PET-OMAD-S (machine-learned potential) gives CsK2I3 (P-3m1) a volume of the unit cell of 281.0 Å³, a number of atoms in the cell of 6 and a volume per atom of 46.83 Å³.